1. Zn4SeS3 [R3m], vacancy on the S sublattice (VS), site 3a at 0 0 0.56: DD-RSH-CAM (remark: further charges may be stable) transition level above valence band (+2/0) 1.58 eV, transition level below conduction band (+2/0) 1.76 eV, transition level above valence band (0/-1) 2.95 eV, transition level below conduction band (0/-1) 0.39 eV, transition level above valence band (-1/-2) 3.11 eV, transition level below conduction band (-1/-2) 0.23 eV
2. Lu2O2(O2) [C2/m], N on O's site, site 4i at 0.4 0 0.55: r²SCAN with HSE06 band edges transition level above valence band (+1/0) 2.02 eV, transition level below conduction band (+1/0) 3.91 eV, transition level above valence band (0/-1) 2.68 eV, transition level below conduction band (0/-1) 3.25 eV
3. β-Si3N4 [P6_3/m], Si-site Bi (BiSi): HSE06 transition level above valence band (+1/-1) 1.95 eV, transition level below conduction band (+1/-1) 3.82 eV, transition level above valence band (-1/-2) 4.84 eV, transition level below conduction band (-1/-2) 0.93 eV, transition level above valence band (-2/-3) 5.12 eV, transition level below conduction band (-2/-3) 0.65 eV
4. Ag2GaAlS4 [I-4], vacancy on the Ag sublattice (VAg), site 2c at 0 0.5 0.25: DD-RSH-CAM (remark: further charges may be stable) transition level above valence band (+1/-1) 0.44 eV, transition level below conduction band (+1/-1) 2.89 eV
5. BaY2O4 [Pnma], vacancy on the O sublattice (VO), site 4c at 0.07 0.25 0.57: r²SCAN with HSE06 band edges (remark: further charges may be stable) transition level above valence band (+2/+1) 3.07 eV, transition level below conduction band (+2/+1) 1.77 eV, transition level above valence band (+1/0) 4.26 eV, transition level below conduction band (+1/0) 0.58 eV
6. TlCd(NO2)3 [R3], interstitial Cd: HSE06 (remark: further charges may be stable) transition level above valence band (+2/+1) 2.14 eV, transition level below conduction band (+2/+1) 1.72 eV, transition level above valence band (+1/0) 2.91 eV
7. HfZrO4 [Pc], F on O's site next to Si on Hf's site, an ordered alloy: r2SCAN (remark: some electrons of F_O–Si_Hf(-2) may be the host's own; some electrons of F_O–Si_Hf(-3) may be the host's own) transition level above valence band (-2/-3) 4.58 eV
8. Na4CdU3N8 [R-3m], U on the Cd site (UCd): r²SCAN with HSE06 band edges (remark: Its formation energy is below zero at every Fermi level, so either the crystal takes up this defect in bulk, or a competing phase that would limit it isn't listed) transition level above valence band (+4/+3) 0.55 eV, transition level below conduction band (+4/+3) 1.73 eV, transition level above valence band (+1/0) 1.13 eV, transition level below conduction band (+1/0) 1.14 eV
9. Cd3O2S [Cc], Cd-site In (InCd), site 4a at 0 0.08 0: HSE06 (remark: further charges may be stable) transition level above valence band (+1/0) 1.13 eV, transition level below conduction band (+1/0) 0.01 eV
10. Ge2SeS [P2_1/m], S-site N (NS): HSE06 (remark: further charges may be stable) transition level above valence band (+1/0) 0.17 eV, transition level below conduction band (+1/0) 1.37 eV, transition level above valence band (0/-1) 0.25 eV, transition level below conduction band (0/-1) 1.29 eV
11. Ga2TeSe4 [I4/m], vacancy on the Se sublattice (VSe): DD-RSH-CAM transition level above valence band (+2/0) 0.58 eV, transition level below conduction band (+2/0) 1.72 eV, transition level above valence band (0/-1) 0.86 eV, transition level below conduction band (0/-1) 1.44 eV
12. hexagonal diamond Si [P6_3/mmc], substitutional Al atom (AlSi): r²SCAN with HSE06 band edges transition level above valence band (0/-1) 0.04 eV, transition level below conduction band (0/-1) 0.93 eV; vs measured: Si (Fd-3m): defect level above the valence band = 70.18 meV (for Al, acceptor, optical ionisation energy), defect level above the valence band = 68.9 meV (for Al, acceptor)
13. AgZn2AlSe4 [I-42m], vacancy on the Ag sublattice (VAg): DD-RSH-CAM (remark: further charges may be stable) transition level above valence band (+1/-1) 0.49 eV, transition level below conduction band (+1/-1) 2.35 eV
14. CaSeO4 [I4_1/a], O-site F (FO): HSE06 transition level above valence band (+1/0) 2.65 eV, transition level below conduction band (+1/0) 3.13 eV, transition level above valence band (0/-1) 2.75 eV, transition level below conduction band (0/-1) 3.02 eV
15. Cs2UO2(P2O7) [Pmmn], Cs vacancy, site 4f at 0.57 0.25 0.49: r²SCAN with HSE06 band edges (remark: further charges may be stable) transition level above valence band (0/-1) 1.59 eV, transition level below conduction band (0/-1) 2.76 eV
16. Cd4SeS3 [Pmn2_1], H in an interstitial position (H_i): r²SCAN+rVV10 with HSE06 band edges transition level above valence band (+1/-1) 1.81 eV, transition level below conduction band (+1/-1) 0.24 eV
17. Cu2CdSnSe3S [Cm], vacancy on the Cd sublattice (VCd): r²SCAN with HSE06 band edges (remark: further charges may be stable) transition level above valence band (0/-2) 0.23 eV, transition level below conduction band (0/-2) 0.50 eV
18. Li2HfO3 [C2/c], interstitial H: DD-RSH-CAM transition level above valence band (+1/-1) 5.63 eV, transition level below conduction band (+1/-1) 2.04 eV
19. LaCuS2 [P2_1/c], interstitial La (La_i): r²SCAN with HSE06 band edges transition level above valence band (+3/+2) 1.42 eV, transition level below conduction band (+3/+2) 0.77 eV, transition level above valence band (0/-1) 2.04 eV, transition level below conduction band (0/-1) 0.15 eV
20. HfS2 [R-3m], interstitial Hf: r²SCAN+rVV10 with HSE06 band edges (remark: further charges may be stable) transition level above valence band (+4/+3) 1.07 eV, transition level below conduction band (+4/+3) 0.71 eV
21. Ge3SeS2 [P2_1/m], Se-site F (FSe): DD-RSH-CAM transition level above valence band (+1/-1) 0.65 eV, transition level below conduction band (+1/-1) 0.20 eV
22. AgIn5Se8 [P-42m], vacancy on the In sublattice (VIn), site 1b at 0.5 0.5 0.5: HSE06 (remark: further charges may be stable) transition level above valence band (-1/-3) 0.89 eV, transition level below conduction band (-1/-3) 0.29 eV
23. α-quartz SiO2, Hf–vacancy defect pair (HfSi–VSi): HSE06 (remark: a lower state of Hf_Si–v_Si(+1) may be missing; Hf_Si–v_Si can rearrange into a lower defect) transition level above valence band (+1/0) 1.00 eV, transition level below conduction band (+1/0) 6.79 eV
24. Mg(NH3)2Cl2 [C2/m], vacancy on the H sublattice (VH), site 8j at 0.19 0.4 0.86: r²SCAN+rVV10 with HSE06 band edges (remark: The perfect crystal gains by a distortion that a defect or a carrier set off in another calculation, so it is probably unstable at 0 K, and these numbers are for the undistorted form) transition level above valence band (+1/0) 1.11 eV, transition level below conduction band (+1/0) 5.26 eV, transition level above valence band (0/-1) 3.27 eV, transition level below conduction band (0/-1) 3.11 eV
25. Cu2ZnSiSe2S2 [C2], vacancy on the Se sublattice (VSe): DD-RSH-CAM transition level above valence band (+2/0) 0.63 eV, transition level below conduction band (+2/0) 1.99 eV, transition level above valence band (0/-1) 1.64 eV, transition level below conduction band (0/-1) 0.98 eV, transition level above valence band (-1/-2) 2.24 eV, transition level below conduction band (-1/-2) 0.38 eV
26. Ba3Al4O9 [P-1], Al-site Cr (CrAl), site 2i at 0.26 0.72 0.43: r²SCAN with HSE06 band edges transition level above valence band (+2/+1) 1.23 eV, transition level below conduction band (+2/+1) 4.19 eV, transition level above valence band (+1/0) 3.62 eV, transition level below conduction band (+1/0) 1.79 eV
27. a-Hf33.33O66.67, Hf-site Se (SeHf), mean over sites: HSE06 (remark: this method failed its lab check; a learned potential made the glass) transition level above valence band (+2/+1) 2.22 eV, transition level below conduction band (+2/+1) 3.44 eV, transition level above valence band (+1/0) 0.96 eV, transition level below conduction band (+1/0) 4.70 eV, transition level above valence band (0/-1) 3.71 eV, transition level below conduction band (0/-1) 1.94 eV
28. Ge3O4 [P4_2/mbc], vacancy on the O sublattice (VO), site 8g at 0.33 0.83 0.25: DD-RSH-CAM (remark: further charges may be stable) transition level above valence band (-1/-2) 2.69 eV, transition level below conduction band (-1/-2) 1.18 eV
29. Mg4SnSe6 [Cc], interstitial H: HSE06 transition level above valence band (+1/-1) 1.87 eV, transition level below conduction band (+1/-1) 0.81 eV
30. GaAlO3 [R32], Ga-site Si (SiGa): HSE06 transition level above valence band (+1/0) 6.00 eV, transition level below conduction band (+1/0) 0.03 eV
31. wurtz-stannite Ag2CdGeS4, Ge-site Al (AlGe): r²SCAN with HSE06 band edges (remark: further charges may be stable) transition level above valence band (+1/-1) 0.02 eV, transition level below conduction band (+1/-1) 1.74 eV
32. GaAl3N4 [Cm], interstitial N (N_i): HSE06 transition level above valence band (+2/+1) 0.60 eV, transition level below conduction band (+2/+1) 4.29 eV, transition level above valence band (+1/0) 2.14 eV, transition level below conduction band (+1/0) 2.75 eV, transition level above valence band (0/-1) 2.35 eV, transition level below conduction band (0/-1) 2.54 eV